DFT results

At the PBEsol level, Sc2PbSnO6 (space group R-3) shows a C33 of 213.4 GPa, a C44 of 48.74 GPa, a polycrystalline Poisson's ratio ν (Hill average) of 0.307, an isotropic aggregate VP of 5.916 km/s, a polycrystalline transverse sound velocity of 3.122 km/s and a θD from elastic constants of 430.7 K.
In the lab, InSb (F-43m) shows a C44 of 31 GPa. According to BEEF-vdW, zinc-blende indium(III) antimonide has a C33 of 49.8 GPa, a C44 of 24.0 GPa and a C66 of 24.0 GPa.
According to rev-vdW-DF2, P2Te3 (space group C2/m) (remark: doubtful: it relaxed to a cell whose proportions differ from the given one's by over 8%) has a C33 of 49.01 GPa, a C44 of 15.58 GPa and a polycrystalline Poisson's ratio ν (Hill average) of 0.244.
In experiments on CsI (Pm-3m), the C44 is 6.2 GPa (single crystal, 298 K, adiabatic). At the LDA level, CsCl-type CsI (space group Pm-3m) shows a C33 of 29.7 GPa, a C44 of 10.5 GPa and a C66 of 10.5 GPa.
According to revPBE+D3, monoclinic ZrO2 (space group P21/c) has a C33 of 197 GPa, a C44 of 84.6 GPa and a C66 of 127 GPa.
At the LDA level, HfRuI6 (space group P-31m) shows a C33 of 50.04 GPa, a C44 of 9.74 GPa and a polycrystalline Poisson's ratio ν (Hill average) of 0.233.
At the HSEsol level, chalcopyrite copper gallium telluride shows a C33 of 83.2 GPa, a C44 of 38.4 GPa and a C66 of 38.3 GPa.
As measured, Re (P63/mmc) has a C33 of 683.5 GPa (hexagonal, single crystal, 298 K), a C44 of 168.5 GPa (hexagonal, single crystal, 293 K, ultrasonic) and a C66 of 171.4 GPa (hexagonal, single crystal, 298 K). According to r2SCAN0, hexagonal close-packed rhenium has a C33 of 805 GPa, a C44 of 138 GPa and a C66 of 240 GPa.
At the rVV10 level, Nb2Mo2SSe7 (space group P3m1) shows a C33 of 58.45 GPa, a C44 of 9.43 GPa and a polycrystalline Poisson's ratio ν (Hill average) of 0.279.
At the LAK level, IrAs3 (space group Im-3) shows a C33 of 258 GPa, a C44 of 88.4 GPa and a C66 of 88.4 GPa.
According to PBEsol, HfNb2N (space group P4/nmm) has a C33 of 327.7 GPa, a C44 of 51.14 GPa, a polycrystalline Poisson's ratio ν (Hill average) of 0.360, an isotropic aggregate VP of 5.277 km/s, a polycrystalline transverse sound velocity of 2.466 km/s and a θD from elastic constants of 337.2 K.
According to r2SCANh, stibnite Sb2S3 (space group Pnma) has a C33 of 32.0 GPa, a C44 of 26.8 GPa and a C66 of 6.7 GPa.
According to PBEsol, Cs4KF5 (space group I4) has a C33 of 41.41 GPa, a C44 of 8.46 GPa, a polycrystalline Poisson's ratio ν (Hill average) of 0.303, an isotropic aggregate VP of 2.988 km/s, a polycrystalline transverse sound velocity of 1.589 km/s and a θD from elastic constants of 181.0 K.
According to AM05, cubic cadmium selenide (space group F-43m) has a C33 of 61.9 GPa, a C44 of 23.6 GPa and a C66 of 23.6 GPa.
At the r2SCANh level, hexagonal CrH (space group P63/mmc) shows a C33 of 175 GPa, a C44 of 78.0 GPa and a C66 of 84.1 GPa.
At the revPBE level, sylvanite AgAuTe4 shows a C33 of 55.5 GPa, a C44 of 11.1 GPa and a C66 of 14.9 GPa.